Al2In3P3As2 [Imm2, orthorhombic], +2% biaxial strain in the (001) plane, other dimensions held / WC / energy relative to the unstrained cell 8.999 meV/atom / mean in-plane stress, positive in tension 2.789 GPa
In0.4375Al0.5625P/GaAs0.9375P0.0625 on GaAs(001) / HSE06+SOC / hole barrier from the first layer into the second -0.786 eV / calculated first layer's gap 2.177 eV / calculated second layer's gap 1.354 eV
BiRuV [P4/nmm, tetragonal] / r2SCAN+rVV10 / states at the Fermi level per eV per atom of its element (V 3d) 0.68 / states at the Fermi level per eV per atom of its element (Ru 4d) 0.64 / states at the Fermi level per eV per atom of its element (Bi 6s) 0.054 / states at the Fermi level per eV per atom of its element (Bi 6p) 0.29
C6H10CdN4O8S2 [P21/c, monoclinic] / r2SCAN+rVV10 / field gradient Vzz (Cd) -10.2 ×10²¹ V/m² / field gradient's asymmetry (Cd) 0.44 / field gradient Vzz (S) -1.04 ×10²¹ V/m² / field gradient's asymmetry (S) 0.87 / quadrupole coupling size (S) 1.75 MHz / highest NQR line (S) 0.980 MHz
I4/mmm MoSi2(001) on F-43m InP(110) / r2SCAN+rVV10 (remark: this method failed a lab check: work of separation) / work of separation 1.41 J/m²
SnAg2TeS2 [Cmc21, orthorhombic] / r2SCAN+rVV10 / gap slope with pressure 28.9 meV/GPa / calculated gap slope with log volume -1.47 eV / calculated least direct gap slope with log volume -1.47 eV / hydrostatic bulk modulus 50.8 GPa
MnSe2 [R-3m] / r2SCAN+rVV10 / magnetisation 0.54 T / spin polarisation at Fermi level 92 % [measured: MnSe2 (P-3m1): saturation moment per atom = 1.3 μB (monolayer, film, approximate, MBE-grown on GaSe-seeded GaAs)]
FeNbAs [P-62m, hexagonal] / SevenNet-0 (machine-learned potential) (remark: not the ground state) / formation energy -0.4 eV/atom
Mn3Sr2Sb2O2 [I4/mmm, tetragonal], at 300 K / DFT (r2SCAN) / frequency below which heat is carried in 100 nm grains (50%) 68 cm-1 / frequency below which heat is carried in 100 nm grains (90%) 208 cm-1
Hg2MgS3 [Cmc21, orthorhombic] / r2SCAN+rVV10 / volume 24 Å³/atom
LuCoO3 perovskite [Pnma] / r2SCAN+U / elastic constant (C11) 378 GPa / elastic constant (C12) 152 GPa / elastic constant (C13) 188 GPa / elastic constant (C22) 406 GPa / elastic constant (C23) 132 GPa / elastic constant (C33) 344 GPa
RuAu3P3 [P-1] / r2SCAN+rVV10 / density 11.43 g/cm³ / energy above competing phases 118 meV/atom / cohesive energy 4.34 eV/atom / states at Fermi level 0.21 per eV per atom
melt-quenched amorphous Si0.64C0.36 (density 2.368 g/cm³) / r2SCAN+rVV10 (remark: a learned potential made the glass; this method failed its lab check; its conductivities tend to be low) / Allen-Feldman thermal conductivity (100 K) 0.383 W/(m K) / Allen-Feldman thermal conductivity (150 K) 0.568 W/(m K) / Allen-Feldman thermal conductivity (200 K) 0.689 W/(m K) / Allen-Feldman thermal conductivity (250 K) 0.767 W/(m K) / Allen-Feldman thermal conductivity (400 K) 0.882 W/(m K) / Allen-Feldman thermal conductivity (500 K) 0.915 W/(m K)
Cu2InAlTe4 [I-4] / r2SCAN and r2SCAN+rVV10 / refractive indices for light polarised (across c) 3.155 / refractive indices for light polarised (along c) 3.114
Ni2LaP2 [I4/mmm, tetragonal], double counting: fixed, kelvin: 600 / PBEsol+DMFT at 600 K with a fixed double counting / magnetic ions' share of the states at the poorer edge of the gap by DMFT, taken as 0 if there is no gap or a wide band sets it 0.00 %
Fe3MnB4 [Pmm2, orthorhombic] / DFT (r2SCAN) / unscreened plasma energy of free electrons 4.61 eV / least unscreened plasma energy over polarisations 3.94 eV / lowest plasmon 10.40 eV / sunlight absorbed by an opaque piece 43 % / daylight through a 10 nm film 24 % / width of hyperbolic range 0.00 eV